ordered BaPdTe$_{0.75}$Se$_{0.25}$ (Imm2), (010) biaxial strain, ε = +2%
functional: r2SCAN
remark: doubtful: the gap is so narrow that the bands may be crossed or inverted
calculated minimum direct band gap: 0.136 eV